Computed values

| crystal | symmetry | theory | result |
|---|---|---|---|
| Ni₆Mg₂C | Fm-3m, #225 | r2SCAN meta-GGA | cell volume V (Z = 4) 394.9 Å³; volume per atom 10.97 Å³ |
| AlAuBa | Pnma, #62 | DFT (PBEsol) | unit-cell volume (12 atoms) 332.8 Å³; volume per atom 27.73 Å³ |
| AlMnF₅ | Immm, #71 | r2SCAN meta-GGA | cell volume 170.1 Å³; number of atoms in the cell 14; volume per atom 12.15 Å³ |
| CaYSbS | R3m | rev-vdW-DF2 | conventional cell volume (hexagonal axes, 12 atoms) 315.4 Å³ |
| NbScO₄ | C2/m, #12 | PET-OMat-S+D3(BJ) (machine-learned potential) | volume of the conventional unit cell (Z = 4) 335.7 Å³ |
| NbTa₂HfC₄ | P2/m, #10 | r2SCAN meta-GGA | conventional cell volume (Z = 1) 91.61 Å³; volume per atom 11.45 Å³ |
| HfSi3C4 | P-4m2 | GFN1-xTB (tight binding) | conventional cell volume (Z = 1) 99.97 Å³; volume per atom 12.50 Å³ |
| ZnCd₃SSe₃ | P3m1, #156 | Stillinger-Weber (force field) | volume of the conventional unit cell 204.3 Å³; number of formula units Z 1 |